Calculated properties

HSE06+SOC predicts that holes in N2 Ni1 Se2 in C2/m has a thermoelectric power at 600 K and a carrier density of 1e+19 cm⁻³ of 108 μV K⁻¹, a thermoelectric power at 600 K and a carrier density of 1e+20 cm⁻³ of 131 μV K⁻¹ and a thermoelectric power at 600 K and a carrier density of 1e+21 cm⁻³ of 32 μV K⁻¹.

HSE06+SOC gives free carriers (electrons) in Al1 Bi1 O3 in R3m a thermoelectric power at 600 K and a carrier density of 1e+18 cm⁻³ of -556 μV K⁻¹, a thermoelectric power at 600 K and a carrier density of 1e+19 cm⁻³ of -359 μV K⁻¹, a thermoelectric power at 600 K and a carrier density of 1e+20 cm⁻³ of -172 μV K⁻¹ and a thermoelectric power at 600 K and a carrier density of 1e+21 cm⁻³ of -50 μV K⁻¹.

r²SCAN+SOC gives holes in monoclinic K3YF6 (remark: The holes are so heavy that they may hop rather than move in bands, which the calculation assumes) a thermoelectric power at 600 K and a carrier density of 1e+18 cm⁻³ of 867 μV K⁻¹, a thermoelectric power at 600 K and a carrier density of 1e+19 cm⁻³ of 669 μV K⁻¹, a thermoelectric power at 600 K and a carrier density of 1e+20 cm⁻³ of 470 μV K⁻¹ and a thermoelectric power at 600 K and a carrier density of 1e+21 cm⁻³ of 272 μV K⁻¹.

r²SCAN+SOC predicts that free carriers (electrons) in F1 P3 Sr5 in P63/mcm (remark: The undoped crystal's own electrons and holes change the coefficient by 10 μV/K or more up to 10¹⁸ per cm³ at 900 K, and the second set's often at heavier doping and lower temperature too. Those values hang on the gap, and on giving electrons and holes the same relaxation time. r2SCAN usually makes a gap too narrow. HSE06 gives these bands a gap of 1.51 eV) has a thermoelectric power at 600 K and a carrier density of 1e+18 cm⁻³ of -667 μV K⁻¹, a thermoelectric power at 600 K and a carrier density of 1e+19 cm⁻³ of -469 μV K⁻¹, a thermoelectric power at 600 K and a carrier density of 1e+20 cm⁻³ of -272 μV K⁻¹ and a thermoelectric power at 600 K and a carrier density of 1e+21 cm⁻³ of -93 μV K⁻¹.

HSE06+SOC gives free carriers (electrons) in In1 S4 Sb1 in P2/m a thermoelectric power at 600 K and a carrier density of 1e+18 cm⁻³ of -568 μV K⁻¹, a thermoelectric power at 600 K and a carrier density of 1e+19 cm⁻³ of -370 μV K⁻¹, a thermoelectric power at 600 K and a carrier density of 1e+20 cm⁻³ of -182 μV K⁻¹ and a thermoelectric power at 600 K and a carrier density of 1e+21 cm⁻³ of -63 μV K⁻¹.

HSE06+SOC predicts that holes in Ba3 O6 W1 in P-1 has a thermoelectric power at 600 K and a carrier density of 1e+18 cm⁻³ of 766 μV K⁻¹, a thermoelectric power at 600 K and a carrier density of 1e+19 cm⁻³ of 567 μV K⁻¹, a thermoelectric power at 600 K and a carrier density of 1e+20 cm⁻³ of 369 μV K⁻¹ and a thermoelectric power at 600 K and a carrier density of 1e+21 cm⁻³ of 169 μV K⁻¹.

HSE06+SOC gives holes in Cd3BeO4 in Pmn21 a thermoelectric power at 600 K and a carrier density of 1e+18 cm⁻³ of 726 μV K⁻¹, a thermoelectric power at 600 K and a carrier density of 1e+19 cm⁻³ of 529 μV K⁻¹, a thermoelectric power at 600 K and a carrier density of 1e+20 cm⁻³ of 338 μV K⁻¹ and a thermoelectric power at 600 K and a carrier density of 1e+21 cm⁻³ of 181 μV K⁻¹.

HSE06+SOC gives electrons in BaCdAsF in P4/nmm a thermoelectric power at 600 K and a carrier density of 1e+18 cm⁻³ of -458 μV K⁻¹, a thermoelectric power at 600 K and a carrier density of 1e+19 cm⁻³ of -265 μV K⁻¹ and a thermoelectric power at 600 K and a carrier density of 1e+20 cm⁻³ of -108 μV K⁻¹.

r²SCAN+SOC gives free carriers (electrons) in enargite-type Cu3PSe4 (remark: The undoped crystal's own electrons and holes change the coefficient by 10 μV/K or more up to 10¹⁸ per cm³ at 600 K and up to 10¹⁹ at 900 K, and the second set's often at heavier doping and lower temperature too. Those values hang on the gap, and on giving electrons and holes the same relaxation time. r2SCAN usually makes a gap too narrow. HSE06 gives these bands a gap of 1.02 eV) a thermoelectric power at 600 K and a carrier density of 1e+18 cm⁻³ of -287 μV K⁻¹, a thermoelectric power at 600 K and a carrier density of 1e+19 cm⁻³ of -306 μV K⁻¹, a thermoelectric power at 600 K and a carrier density of 1e+20 cm⁻³ of -188 μV K⁻¹ and a thermoelectric power at 600 K and a carrier density of 1e+21 cm⁻³ of -89 μV K⁻¹.

HSE06+SOC predicts that electrons in BaTa2O3(PO4)2 in R-3m has a thermoelectric power at 600 K and a carrier density of 1e+18 cm⁻³ of -613 μV K⁻¹, a thermoelectric power at 600 K and a carrier density of 1e+19 cm⁻³ of -416 μV K⁻¹, a thermoelectric power at 600 K and a carrier density of 1e+20 cm⁻³ of -230 μV K⁻¹ and a thermoelectric power at 600 K and a carrier density of 1e+21 cm⁻³ of -138 μV K⁻¹.

r²SCAN+SOC gives holes in K3 Na1 O8 S2 in P-3m1 (remark: The holes are so heavy that they may hop rather than move in bands, which the calculation assumes) a thermoelectric power at 600 K and a carrier density of 1e+18 cm⁻³ of 861 μV K⁻¹, a thermoelectric power at 600 K and a carrier density of 1e+19 cm⁻³ of 662 μV K⁻¹, a thermoelectric power at 600 K and a carrier density of 1e+20 cm⁻³ of 464 μV K⁻¹ and a thermoelectric power at 600 K and a carrier density of 1e+21 cm⁻³ of 265 μV K⁻¹.

r²SCAN+SOC gives free carriers (electrons) in alpha-CaZn2(PO4)2 a thermoelectric power at 600 K and a carrier density of 1e+18 cm⁻³ of -501 μV K⁻¹, a thermoelectric power at 600 K and a carrier density of 1e+19 cm⁻³ of -305 μV K⁻¹ and a thermoelectric power at 600 K and a carrier density of 1e+20 cm⁻³ of -130 μV K⁻¹.

r²SCAN+SOC gives holes in half-Heusler NbIrGe in F-43m (remark: The undoped crystal's own electrons and holes change the coefficient by 10 μV/K or more up to 10¹⁹ per cm³ at 900 K, and the second set's often at heavier doping and lower temperature too. Those values hang on the gap, and on giving electrons and holes the same relaxation time. HSE06 gives these bands a gap of 1.27 eV) a thermoelectric power at 600 K and a carrier density of 1e+18 cm⁻³ of 736 μV K⁻¹, a thermoelectric power at 600 K and a carrier density of 1e+19 cm⁻³ of 546 μV K⁻¹, a thermoelectric power at 600 K and a carrier density of 1e+20 cm⁻³ of 351 μV K⁻¹ and a thermoelectric power at 600 K and a carrier density of 1e+21 cm⁻³ of 177 μV K⁻¹.

HSE06+SOC predicts that holes in Ba1 Ga1 O5 Ta1 in C2/c has a thermoelectric power at 600 K and a carrier density of 1e+18 cm⁻³ of 779 μV K⁻¹, a thermoelectric power at 600 K and a carrier density of 1e+19 cm⁻³ of 581 μV K⁻¹, a thermoelectric power at 600 K and a carrier density of 1e+20 cm⁻³ of 383 μV K⁻¹ and a thermoelectric power at 600 K and a carrier density of 1e+21 cm⁻³ of 189 μV K⁻¹.

r²SCAN+SOC gives holes in orthorhombic NaClO4 (remark: The holes are so heavy that they may hop rather than move in bands, which the calculation assumes) a thermoelectric power at 600 K and a carrier density of 1e+18 cm⁻³ of 870 μV K⁻¹, a thermoelectric power at 600 K and a carrier density of 1e+19 cm⁻³ of 672 μV K⁻¹, a thermoelectric power at 600 K and a carrier density of 1e+20 cm⁻³ of 473 μV K⁻¹ and a thermoelectric power at 600 K and a carrier density of 1e+21 cm⁻³ of 276 μV K⁻¹.

r²SCAN+SOC predicts that holes in C7H7LaN2O8 in P-1 (remark: The holes are so heavy that they may hop rather than move in bands, which the calculation assumes) has a thermoelectric power at 600 K and a carrier density of 1e+18 cm⁻³ of 782 μV K⁻¹, a thermoelectric power at 600 K and a carrier density of 1e+19 cm⁻³ of 584 μV K⁻¹, a thermoelectric power at 600 K and a carrier density of 1e+20 cm⁻³ of 386 μV K⁻¹ and a thermoelectric power at 600 K and a carrier density of 1e+21 cm⁻³ of 193 μV K⁻¹.

r²SCAN+SOC predicts that free carriers (electrons) in B12 Cl1 H12 Rb3 in R-3m has a thermoelectric power at 600 K and a carrier density of 1e+18 cm⁻³ of -482 μV K⁻¹, a thermoelectric power at 600 K and a carrier density of 1e+19 cm⁻³ of -287 μV K⁻¹ and a thermoelectric power at 600 K and a carrier density of 1e+20 cm⁻³ of -117 μV K⁻¹.

HSE06+SOC gives electrons in NaCuO2 in C2/m a thermoelectric power at 600 K and a carrier density of 1e+18 cm⁻³ of -684 μV K⁻¹, a thermoelectric power at 600 K and a carrier density of 1e+19 cm⁻³ of -486 μV K⁻¹, a thermoelectric power at 600 K and a carrier density of 1e+20 cm⁻³ of -292 μV K⁻¹ and a thermoelectric power at 600 K and a carrier density of 1e+21 cm⁻³ of -129 μV K⁻¹.

HSE06+SOC gives holes in Ag2Zn3F8 in C2/m (remark: The holes are so heavy that they may hop rather than move in bands, which the calculation assumes) a thermoelectric power at 600 K and a carrier density of 1e+18 cm⁻³ of 825 μV K⁻¹, a thermoelectric power at 600 K and a carrier density of 1e+19 cm⁻³ of 627 μV K⁻¹, a thermoelectric power at 600 K and a carrier density of 1e+20 cm⁻³ of 428 μV K⁻¹ and a thermoelectric power at 600 K and a carrier density of 1e+21 cm⁻³ of 229 μV K⁻¹.

HSE06+SOC predicts that holes in In5SnSb3Te in P1 has a thermoelectric power at 600 K and a carrier density of 1e+18 cm⁻³ of -39 μV K⁻¹, a thermoelectric power at 600 K and a carrier density of 1e+19 cm⁻³ of 265 μV K⁻¹, a thermoelectric power at 600 K and a carrier density of 1e+20 cm⁻³ of 142 μV K⁻¹ and a thermoelectric power at 600 K and a carrier density of 1e+21 cm⁻³ of 48 μV K⁻¹.

r²SCAN+SOC gives free carriers (electrons) in F8 Sn1 Sr2 in C2/m a thermoelectric power at 600 K and a carrier density of 1e+18 cm⁻³ of -549 μV K⁻¹, a thermoelectric power at 600 K and a carrier density of 1e+19 cm⁻³ of -352 μV K⁻¹, a thermoelectric power at 600 K and a carrier density of 1e+20 cm⁻³ of -168 μV K⁻¹ and a thermoelectric power at 600 K and a carrier density of 1e+21 cm⁻³ of -47 μV K⁻¹.

HSE06+SOC gives holes in Mo3 S2 Se4 in P3m1 a thermoelectric power at 600 K and a carrier density of 1e+18 cm⁻³ of 633 μV K⁻¹, a thermoelectric power at 600 K and a carrier density of 1e+19 cm⁻³ of 439 μV K⁻¹, a thermoelectric power at 600 K and a carrier density of 1e+20 cm⁻³ of 243 μV K⁻¹ and a thermoelectric power at 600 K and a carrier density of 1e+21 cm⁻³ of 84 μV K⁻¹.

HSE06+SOC predicts that holes in As1 Cd1 Ge1 P1 in I212121 has a thermoelectric power at 600 K and a carrier density of 1e+18 cm⁻³ of 539 μV K⁻¹, a thermoelectric power at 600 K and a carrier density of 1e+19 cm⁻³ of 348 μV K⁻¹, a thermoelectric power at 600 K and a carrier density of 1e+20 cm⁻³ of 189 μV K⁻¹ and a thermoelectric power at 600 K and a carrier density of 1e+21 cm⁻³ of 83 μV K⁻¹.

HSE06+SOC gives holes in O7 Ta1 Y3 in Cmcm a thermoelectric power at 600 K and a carrier density of 1e+18 cm⁻³ of 674 μV K⁻¹, a thermoelectric power at 600 K and a carrier density of 1e+19 cm⁻³ of 476 μV K⁻¹, a thermoelectric power at 600 K and a carrier density of 1e+20 cm⁻³ of 282 μV K⁻¹ and a thermoelectric power at 600 K and a carrier density of 1e+21 cm⁻³ of 121 μV K⁻¹.